First-principles data

SrAg6O8 (Fm-3m) by DFT-r2SCAN => net moment per formula unit 0.00 μB
AcSn2Br7 (Pm) by r²SCAN+rVV10 => net moment per formula unit 0.00 μB
WMoB2 (I41md) by DFT-r2SCAN => net moment per formula unit 0.00 μB
LiCdAlP2 (P-4m2) by r²SCAN+rVV10 => net moment per formula unit 0.00 μB
GeIrS (P21/c) by DFT-r2SCAN => net moment per formula unit 0.00 μB
VF4 (P21/c) by r²SCAN+rVV10 (remark: other calculations of this phase find no net moment) => net moment per formula unit 1.0 μB
Ag16InAl7B8O32 (I-4) by DFT-HSE06 => net moment per formula unit 0.00 μB
Hf4NiB (P2/m) by DFT-r2SCAN => net moment per formula unit 0.00 μB
RbIO3 (R3m) by DFT-PBE => net moment per formula unit 0.00 μB
Mn2FeSn (Ama2) by RPBE (remark: another spin order may be lower) => net moment per formula unit 5.39 μB
Co9Pd5 (P3m1) by DFT-r2SCAN (remark: another spin order may be lower) => net moment per formula unit 18.23 μB
FeAl (P4/mmm) by r²SCAN+rVV10 => net moment per formula unit 0.00 μB